Task: estimate the r2SCAN+rVV10+SOC result for Ag₈Ge (space group No. 139).
Answer: unit cell volume 305.0 Å³ and number of formula units Z 2

Task: estimate the GGA-PBE result for Pb2FeTaO6 (space group Pmm2) (remark: not the ground state).
Answer: cell volume 133.9 Å³ and number of atoms in the cell 10

Task: estimate the optB88-vdW result for ZnCd2STe2 (space group I-4m2).
Answer: unit cell volume 370.4 Å³ and number of atoms in the cell 12

Q: What does GGA-PBEsol give for PbSnSeTe (space group No. 166)?
A: The volume of the unit cell (hexagonal axes, Z = 6) is 713.1 Å³.

Task: estimate the HSE result for LiCu2AsS4 (space group I-4).
Answer: unit-cell volume (16 atoms) 302.1 Å³ and volume per atom 18.88 Å³

Task: estimate the r2SCAN+rVV10 result for KLaCdCl₆ (space group No. 163).
Answer: cell volume V 557.5 Å³ and number of atoms in the cell 18

Task: estimate the GGA-PBEsol result for GaAlNSb (space group No. 156).
Answer: cell volume V (4 atoms) 71.67 Å³

Q: What does r2SCAN+SOC give for Ba₂CaSr₃F₆ (space group No. 12)?
A: The volume of the unit cell (Z = 2) is 627.9 Å³.

Task: estimate the PET-OMat-S (machine-learned potential) result for Ta₆AlSiC₄ (space group No. 187).
Answer: volume of the conventional unit cell 158.2 Å³, number of formula units Z 1 and volume per atom 13.18 Å³

Q: What does HSE give for InGa₂N₃ (space group No. 36)?
A: The cell volume is 301.7 Å³, the number of formula units Z is 4 and the volume per atom is 12.57 Å³.

Q: What does r²SCAN give for MnPd₃Pt₁₂ (space group No. 123)?
A: The cell volume V is 241.9 Å³ and the number of atoms in the cell is 16.

Q: What does TPSS give for PbGeSi₄N₈ (space group No. 160)?
A: The unit cell volume (hexagonal axes) is 411.9 Å³, the number of formula units Z is 3 and the volume per atom is 9.808 Å³.

Task: estimate the r²SCAN result for Rb₄Au₇Sn₂ (space group No. 166).
Answer: cell volume V (hexagonal axes) 1186 Å³ and number of formula units Z 3

Q: What does PET-OMat-S (machine-learned potential) give for HfCoAl (space group P-62m)?
A: The unit-cell volume is 138.2 Å³ and the number of formula units Z is 3.

Q: What does GGA-PBE give for PbSi₅C₆ (space group No. 157)?
A: The conventional cell volume (12 atoms) is 138.9 Å³ and the volume per atom is 11.58 Å³.

Q: What does r2SCAN+rVV10 give for KSbTe2S6 (space group R3)?
A: The cell volume V (hexagonal axes, 30 atoms) is 859.2 Å³ and the volume per atom is 28.64 Å³.

Q: What does r2SCAN+D3(BJ)-ATM give for Sc₂CuGe₃ (space group No. 187)?
A: The cell volume is 102.0 Å³, the number of formula units Z is 1 and the volume per atom is 17.01 Å³.

Q: What does GGA-PBEsol give for Sn₂Si₃Ge₅ (space group No. 119)?
A: The unit cell volume is 478.0 Å³ and the number of atoms in the cell is 20.

Q: What does r²SCAN give for SiPb (space group No. 225)?
A: The unit cell volume is 196.6 Å³ and the number of formula units Z is 4.

Q: What does MACE-MPA-0 (machine-learned potential) give for Ba₂Zn₄Si₃GeO₁₄ (space group No. 6)?
A: The unit cell volume is 357.2 Å³ and the number of formula units Z is 1.

Task: estimate the vdW-DF3-opt1 result for TlBiTe₂ (space group No. 160).
Answer: cell volume (hexagonal axes) 416.7 Å³ and number of atoms in the cell 12

Q: What does PET-OMat-S (machine-learned potential) give for Rh₂Pt₄In₃Sn₅ (space group No. 6)?
A: The volume of the conventional unit cell (Z = 1) is 300.2 Å³.

Q: What does SevenNet-0 (machine-learned potential) give for La₂Ti₂HfZrPt₄ (space group No. 21) (remark: doubtful: it relaxed to a cell whose proportions differ from the given one's by over 8%)?
A: The unit-cell volume is 452.7 Å³ and the number of atoms in the cell is 20.

Task: estimate the r²SCAN result for In2AuSn2 (space group P3m1).
Answer: unit-cell volume (Z = 1) 131.1 Å³

Task: estimate the EAM (force field) result for Ti₄CoAl₇ (space group No. 47) (remark: not the ground state).
Answer: conventional cell volume 198.6 Å³, number of atoms in the cell 12 and volume per atom 16.55 Å³

Task: estimate the GGA-PBE result for MnCoNi₆ (space group No. 123).
Answer: volume of the unit cell (Z = 1) 89.36 Å³

Q: What does r²SCAN give for PbHg₄CdZn₃Sn₃O₁₆ (space group No. 3)?
A: The volume of the conventional unit cell (28 atoms) is 380.5 Å³ and the volume per atom is 13.59 Å³.

Q: What does vdW-DF3-opt2 give for scheelite-type BaMoO₄ (space group No. 88)?
A: The volume of the unit cell is 397.9 Å³ and the number of formula units Z is 4.

Q: What does HSEsol give for LaYPtZn (space group No. 38)?
A: The cell volume V (8 atoms) is 192.0 Å³.

Q: What does r²SCAN give for K2CoO3 (space group Cmcm)?
A: The volume of the conventional unit cell (Z = 4) is 478.8 Å³.

Task: estimate the revPBE+D3(BJ) result for SnSi₃S₈ (space group No. 5) (remark: doubtful: it relaxed to a cell whose proportions differ from the given one's by over 8%).
Answer: unit cell volume (24 atoms) 519.8 Å³

Task: estimate the GFN1-xTB (tight binding) result for WNb₂S₆ (space group No. 187) (remark: doubtful: it relaxed to a cell whose proportions differ from the given one's by over 8%).
Answer: unit cell volume (Z = 1) 150.3 Å³ and volume per atom 16.70 Å³